DFT results

- hexagonal La2O2S (P-3m1): DFT (r2SCAN) Fröhlich coupling constant α for electrons 2.32, Eb (electron polaron) 131 meV, e⁻ polaron eff. mass 1.6 m_0, hole polaron coupling constant (Froehlich alpha) 3.14, hole-polaron binding energy Eb 179 meV, hole polaron effective mass 4.1 m_0
- Li(NH3)I (Cmc21): r2SCAN+rVV10 and r2SCAN Fröhlich coupling constant α for electrons 1.94, Eb (electron polaron) 66 meV, e⁻ polaron eff. mass 0.56 m_0, hole polaron coupling constant (Froehlich alpha) 4.11, hole-polaron binding energy Eb 147 meV, effective longitudinal optical phonon frequency 33 meV
- SrGaAlS4 (P4/nbm): DFT (r2SCAN) Fröhlich coupling constant α for electrons 1.39, Eb (electron polaron) 48 meV, e⁻ polaron eff. mass 0.52 m_0, effective longitudinal optical phonon frequency 34 meV
- RbNaS (P4/nmm): r2SCAN+rVV10 and r2SCAN Fröhlich coupling constant α for electrons 2.06, Eb (electron polaron) 58 meV, e⁻ polaron eff. mass 0.44 m_0, hole polaron coupling constant (Froehlich alpha) 5.20, hole-polaron binding energy Eb 154 meV, effective longitudinal optical phonon frequency 27 meV
- Ca2MgBi2 (Cmc21): r2SCAN+rVV10 and r2SCAN Fröhlich coupling constant α for electrons 0.637, Eb (electron polaron) 13 meV, e⁻ polaron eff. mass 0.33 m_0, hole polaron coupling constant (Froehlich alpha) 0.493, hole-polaron binding energy Eb 10 meV, hole polaron effective mass 0.22 m_0
- NaPt2Se3 (P63mc): DFT (r2SCAN) Fröhlich coupling constant α for electrons 0.525, Eb (electron polaron) 8.9 meV, e⁻ polaron eff. mass 0.49 m_0, hole polaron coupling constant (Froehlich alpha) 1.09, hole-polaron binding energy Eb 19 meV, hole polaron effective mass 2.0 m_0
- PrSF (P4/nmm): DFT (r2SCAN) Fröhlich coupling constant α for electrons 1.43, Eb (electron polaron) 63 meV, e⁻ polaron eff. mass 0.53 m_0, hole polaron coupling constant (Froehlich alpha) 1.95, hole-polaron binding energy Eb 86 meV, hole polaron effective mass 1.0 m_0
- Ag2ZnSiTe4 (I-42m): r2SCAN+rVV10 and r2SCAN Fröhlich coupling constant α for electrons 0.145, Eb (electron polaron) 3.2 meV, e⁻ polaron eff. mass 0.095 m_0, hole polaron coupling constant (Froehlich alpha) 0.307, hole-polaron binding energy Eb 6.9 meV, hole polaron effective mass 0.45 m_0
- SrSnOSe (Pnma): r2SCAN+rVV10 and r2SCAN Fröhlich coupling constant α for electrons 1.34, Eb (electron polaron) 34 meV, e⁻ polaron eff. mass 0.38 m_0, hole polaron coupling constant (Froehlich alpha) 2.01, hole-polaron binding energy Eb 53 meV, hole polaron effective mass 1.2 m_0
- CsK2Ho(PO4)2 (P-3m1): DFT (r2SCAN) Fröhlich coupling constant α for electrons 3.14, Eb (electron polaron) 156 meV, e⁻ polaron eff. mass 0.92 m_0, effective longitudinal optical phonon frequency 47 meV
- La3AlTe6 (Cmc21): r2SCAN+rVV10 and r2SCAN Fröhlich coupling constant α for electrons 1.19, Eb (electron polaron) 25 meV, e⁻ polaron eff. mass 0.81 m_0, hole polaron coupling constant (Froehlich alpha) 1.07, hole-polaron binding energy Eb 23 meV, hole polaron effective mass 0.64 m_0
- MgAu2F8 (P21/c): DFT (r2SCAN) Fröhlich coupling constant α for electrons 4.56, Eb (electron polaron) 230 meV, effective longitudinal optical phonon frequency 49 meV
- SrSe2 (I4/mcm): r2SCAN+rVV10 and r2SCAN Fröhlich coupling constant α for electrons 1.26, Eb (electron polaron) 28 meV, e⁻ polaron eff. mass 0.57 m_0, hole polaron coupling constant (Froehlich alpha) 1.23, hole-polaron binding energy Eb 27 meV, hole polaron effective mass 0.58 m_0
- SnICl (Pnma): r2SCAN+rVV10 and r2SCAN Fröhlich coupling constant α for electrons 3.21, Eb (electron polaron) 57 meV, effective longitudinal optical phonon frequency 17 meV
- Ag3InF6 (R-3c): DFT (r2SCAN) Fröhlich coupling constant α for electrons 3.20, Eb (electron polaron) 110 meV, e⁻ polaron eff. mass 0.92 m_0, effective longitudinal optical phonon frequency 33 meV
- ordered GaSb0.5P0.5 (P-4m2): r2SCAN+rVV10 and r2SCAN Fröhlich coupling constant α for electrons 0.057, Eb (electron polaron) 2.2 meV, e⁻ polaron eff. mass 0.084 m_0, hole polaron coupling constant (Froehlich alpha) 0.100, hole-polaron binding energy Eb 3.8 meV, hole polaron effective mass 0.24 m_0